Simulation summary

At the r2SCAN level, Cu2Zn3 (space group P-3m1) shows a mean Bader charge (Cu) of -0.29 e and a mean Bader charge (Zn) of 0.19 e.

According to PET-OMat-S (machine-learned potential), PdCu$_{2}$ (space group C2/m) (at a pressure of 4 GPa) (remark: without LO-TO splitting) has a highest zone-center phonon frequency of 247 cm-1.